| Compound | Symmetry | Case | Functional | Result | experimental value |
|---|---|---|---|---|---|
| K2ThF6 | P-62m | - | r²SCAN | Cv(50 K) 47.7 J/(mol K); Cv(100 K) 114.3 J/(mol K); Cv(200 K) 180.0 J/(mol K); Cv(298 K) 201.6 J/(mol K); Cv(600 K) 218.7 J/(mol K); Cv(1000 K) 222.3 J/(mol K) | - |
| Sb17S27 | P1, no. 1 | - | r2SCAN+rVV10 | energy above hull (E_hull) 71 meV per atom; cohesive energy 3.20 eV per atom; DOS at the Fermi level 0.22 per eV per atom; γ_band 23.3 mJ/(mol K²); theoretical density 4.48 g/cm³; formation energy E_f calculated with spin–orbit coupling (SOC) -0.227 eV per atom | - |
| Sc2Zr | R32, no. 155 | - | r²SCAN | energy above hull (E_hull) 20 meV per atom; cohesive energy 4.57 eV per atom; DOS at the Fermi level 1.12 per eV per atom; γ_band 7.95 mJ/(mol K²); theoretical density 4.14 g/cm³ | - |
| NiV(BO3)2 | P-1, no. 2 | - | r2SCAN+U | Cv(50 K) 9 J/(mol K); Cv(100 K) 44 J/(mol K); Cv(200 K) 111 J/(mol K); Cv(298 K) 153 J/(mol K); Cv(600 K) 211 J/(mol K); Cv(1000 K) 233 J/(mol K) | - |
| Sc4Ru3Ag | R-3m, no. 166 | - | r²SCAN | energy above hull (E_hull) 17 meV per atom; cohesive energy 5.28 eV per atom; DOS at the Fermi level 0.41 per eV per atom; γ_band 7.68 mJ/(mol K²); theoretical density 7.22 g/cm³ | - |
| Hf2ZrTaCo8 | R3m, no. 160 | - | r²SCAN | energy above hull (E_hull) 63 meV per atom; cohesive energy 5.54 eV per atom; DOS at the Fermi level 0.64 per eV per atom; γ_band 18.0 mJ/(mol K²); theoretical density 11.29 g/cm³; formation energy E_f calculated with spin–orbit coupling (SOC) -0.199 eV per atom | - |
| RhAuZn | P63/mmc | - | r²SCAN | energy above hull (E_hull) 91 meV per atom; cohesive energy 3.65 eV per atom; DOS at the Fermi level 0.16 per eV per atom; γ_band 1.14 mJ/(mol K²); theoretical density 13.59 g/cm³; formation energy E_f calculated with spin–orbit coupling (SOC) -0.217 eV per atom | - |
| Ir2Ga2Si | Pbcn, no. 60 | - | r2SCAN, harmonic | r2SCAN ratio of the top to the bottom of the first phonon gap (1 if gapless) 1.1; zero-point energy (ZPE) calculated with r2SCAN 34.9 meV per atom; vibrational entropy S_vib at 298 K (r2SCAN) 159.5 J/(mol K) | - |
| Ca6RuSb2 | P-62m, no. 189 | - | r2SCAN+rVV10 | energy above hull (E_hull) 79 meV per atom; cohesive energy 3.47 eV per atom; DOS at the Fermi level 0.33 per eV per atom; γ_band 7.02 mJ/(mol K²); theoretical density 3.76 g/cm³; formation energy E_f calculated with spin–orbit coupling (SOC) -0.631 eV per atom | - |
| YBiOS2 | P4/nmm, no. 129 | - | r2SCAN+rVV10 | phonon entropy Sph(50 K) 18.5 J/(mol K); phonon entropy Sph(100 K) 54.0 J/(mol K); phonon entropy Sph(200 K) 113.0 J/(mol K); phonon entropy Sph(298 K) 155.5 J/(mol K); phonon entropy Sph(600 K) 237.5 J/(mol K); phonon entropy Sph(1000 K) 300.0 J/(mol K) | - |
| Ca2Pd6Sn | P-3m1, no. 164 | - | r²SCAN | energy above hull (E_hull) 60 meV per atom; cohesive energy 4.17 eV per atom; DOS at the Fermi level 0.32 per eV per atom; γ_band 6.75 mJ/(mol K²); theoretical density 8.15 g/cm³; formation energy E_f calculated with spin–orbit coupling (SOC) -0.604 eV per atom | - |
| Ca3As2F4 | C2221, no. 20 | - | a learned potential, harmonic, on a structure that the potential relaxed and DFT didn't | edge ratio ν_high/ν_low of the lowest-lying vibrational band gap predicted by an ML potential (1 for a gapless spectrum) 1; vibrational zero-point energy calculated with a machine learning force field 41.2 meV per atom; vibrational contribution to the entropy at T = 298 K (ML potential) 245.7 J/(mol K) | - |
| W2Mo (001) | Cmcm, no. 63 | 4.5-Å-thick slab | PBEsol+DMFT | electronic heat capacity coefficient 6.291 mJ/(mol K²) | - |
| LiNiAsO4 | Pnma | - | r2SCAN+U | Cv(50 K) 14.0 J/(mol K); Cv(100 K) 49.7 J/(mol K); Cv(200 K) 100.8 J/(mol K); Cv(298 K) 128.1 J/(mol K); Cv(600 K) 158.9 J/(mol K); Cv(1000 K) 168.7 J/(mol K) | - |
| Zr4GaC2 | Cmcm, no. 63 | - | first-order quasi-harmonic phonons in HSE06 (with r2SCAN's k-mesh correction) | average linear thermal expansion coefficient at 300 K (HSE06) 6.3 ppm/°C; mean αL (HSE06, 300–1000 K) 7.04 ppm/°C; Grüneisen γ (300 K, HSE06) 1.40; (∂P/∂T)_V at 300 K (HSE06) 3.02 MPa/K; B_Reuss at 300 K from HSE06 158.4 GPa; isobaric molar heat capacity at 300 K using the HSE06 hybrid functional 150.5 J/(mol K) | - |
| PdBe12 | I4/mmm, no. 139 | - | r²SCAN | energy above hull (E_hull) 88 meV per atom; cohesive energy 3.88 eV per atom; DOS at the Fermi level 0.13 per eV per atom; γ_band 4.0 mJ/(mol K²); theoretical density 3.24 g/cm³ | density = 3.169 g/cm³ (X-ray density) |
| W3VCN | Imm2, no. 44 | - | PBEsol+DMFT | electronic heat capacity coefficient 6.186 mJ/(mol K²) | - |
| Sr2RhCdN | P4/mmm, no. 123 | - | PBEsol+DMFT | electronic heat capacity coefficient 4.335 mJ/(mol K²) | - |
| La2CoRh3As4 | P-4m2 | - | r²SCAN | energy above hull (E_hull) 33 meV per atom; cohesive energy 5.02 eV per atom; DOS at the Fermi level 0.42 per eV per atom; γ_band 9.9 mJ/(mol K²); theoretical density 8.52 g/cm³ | - |
| Ta2AlB6 | P6/mmm, no. 191 | - | r²SCAN | energy above hull (E_hull) 110 meV per atom; cohesive energy 6.73 eV per atom; DOS at the Fermi level 0.22 per eV per atom; γ_band 4.68 mJ/(mol K²); theoretical density 9.44 g/cm³; formation energy E_f calculated with spin–orbit coupling (SOC) -0.436 eV per atom | - |
| V3Mn | Pm-3n | - | r²SCAN | energy above hull (E_hull) 56 meV per atom; cohesive energy 4.37 eV per atom; γ_band 9.88 mJ/(mol K²); theoretical density 6.61 g/cm³ | - |
| Ba2Hf3O8 | C2/m, no. 12 | - | r²SCAN | Cv(50 K) 60 J/(mol K); Cv(100 K) 125 J/(mol K); Cv(200 K) 214 J/(mol K); Cv(298 K) 261 J/(mol K); Cv(600 K) 306 J/(mol K); Cv(1000 K) 317 J/(mol K) | - |
| InCl3 | C2/m | - | r2SCAN+rVV10 | phonon entropy Sph(50 K) 20.4 J/(mol K); phonon entropy Sph(100 K) 52.8 J/(mol K); phonon entropy Sph(200 K) 105.2 J/(mol K); phonon entropy Sph(298 K) 141.2 J/(mol K); phonon entropy Sph(600 K) 208.4 J/(mol K); phonon entropy Sph(1000 K) 258.8 J/(mol K) | standard entropy = 141 J/(mol K) (monoclinic, 298 K) |
| Nb3Bi | Pm-3n | - | PBEsol+DMFT | electronic heat capacity coefficient 3.380 mJ/(mol K²) | - |
| Hf3Cu4Si2 | P-62m | - | r²SCAN | energy above hull (E_hull) 0.0 meV per atom; cohesive energy 5.42 eV per atom; DOS at the Fermi level 0.33 per eV per atom; γ_band 7.02 mJ/(mol K²); theoretical density 10.44 g/cm³; formation energy E_f calculated with spin–orbit coupling (SOC) -0.526 eV per atom | - |
| Cu2Au4GaSb | R-3m, no. 166 | - | r²SCAN | energy above hull (E_hull) 125 meV per atom; cohesive energy 3.33 eV per atom; DOS at the Fermi level 0.30 per eV per atom; γ_band 5.68 mJ/(mol K²); theoretical density 13.33 g/cm³; formation energy E_f calculated with spin–orbit coupling (SOC) 0.026 eV per atom | - |
| eta-W3Co3C | - | - | r²SCAN | energy above hull (E_hull) 95 meV per atom; cohesive energy 6.48 eV per atom; DOS at the Fermi level 0.75 per eV per atom; γ_band 12.32 mJ/(mol K²); theoretical density 14.65 g/cm³; formation energy E_f calculated with spin–orbit coupling (SOC) 0.056 eV per atom | - |
| Cd4Cu2S5O | C2/m, no. 12 | external pressure of 10 GPa | PBEsol+DMFT | electronic heat capacity coefficient 3.14 mJ/(mol K²) | - |
| TaRu3 | P63/mmc, no. 194 | - | PBEsol+DMFT | electronic heat capacity coefficient 14.720 mJ/(mol K²) | - |
| HfV4O12 | P21, no. 4 | - | r2SCAN, harmonic, at constant volume | harmonic heat capacity CV at 298 K (r2SCAN) 306 J/(mol K) | - |
| AgCu3Ni4O12 | Im-3 | - | r2SCAN+U | energy above hull (E_hull) 134 meV per atom; DOS at the Fermi level 0.64 per eV per atom; γ_band 30.0 mJ/(mol K²); theoretical density 6.49 g/cm³ | - |
| MgVPd6 | P4/mmm | - | r²SCAN | energy above hull (E_hull) 0.0 meV per atom; cohesive energy 4.27 eV per atom; DOS at the Fermi level 0.65 per eV per atom; γ_band 12.24 mJ/(mol K²); theoretical density 10.01 g/cm³ | - |